Simulation summary

[r2SCAN meta-GGA] a-HfO₂–largely disordered Y₃Ru interface, interfacial oxygen 7 nm⁻² (remark: a learned potential made the glass; this method failed its lab check): effective workfunction Φ_eff = 3.436 eV
[r2SCAN meta-GGA] a-Al₂O₃–NbSc interface (remark: a learned potential made the glass; this method failed a lab check: effective work function on HfO₂): effective workfunction Φ_eff = 3.464 eV
[r2SCAN meta-GGA] a-ZrO₂–PtSi₃ interface (remark: a learned potential made the glass; this method failed a lab check: effective work function on HfO₂): effective workfunction Φ_eff = 3.88 eV
[r2SCAN meta-GGA] a-Al₂O₃–Ni₃Mn interface (remark: a learned potential made the glass; this method failed a lab check: effective work function on HfO₂): effective workfunction Φ_eff = 4.429 eV
[r2SCAN meta-GGA] a-HfO₂–Ir₃Zn interface (remark: a learned potential made the glass; this method failed a lab check: effective work function on HfO₂): effective workfunction Φ_eff = 4.52 eV
[r2SCAN meta-GGA] a-HfO₂–crystalline Mo₃TiC₄ interface (remark: a learned potential made the glass; this method failed its lab check): effective workfunction Φ_eff = 4.434 eV
[r2SCAN meta-GGA] Ti3Ir on amorphous ZrO2 (remark: a learned potential made the glass; this method failed a lab check: effective work function on HfO₂): effective workfunction Φ_eff = 3.707 eV
[r2SCAN meta-GGA] a-Al₂O₃–crystalline Nb₃Zr interface, interfacial oxygen 7 nm⁻² (remark: a learned potential made the glass; this method failed its lab check): effective workfunction Φ_eff = 3.996 eV
[r2SCAN meta-GGA] a-HfO₂–crystalline BeNi interface, interfacial oxygen 4.5 nm⁻² (remark: a learned potential made the glass; this method failed its lab check): effective workfunction Φ_eff = 4.365 eV
[r2SCAN meta-GGA] a-Al₂O₃–IrSi₃ interface (remark: a learned potential made the glass; this method failed a lab check: effective work function on HfO₂): effective workfunction Φ_eff = 4.13 eV
[r2SCAN meta-GGA] crystalline Ta3HfN4 on amorphous HfO2 with 7 O/nm² between them (remark: a learned potential made the glass; this method failed its lab check): effective workfunction Φ_eff = 4.724 eV
[r2SCAN meta-GGA] a-Al₂O₃–crystalline CuMo interface, interfacial oxygen 4.5 nm⁻² (remark: a learned potential made the glass; this method failed its lab check): effective workfunction Φ_eff = 4.742 eV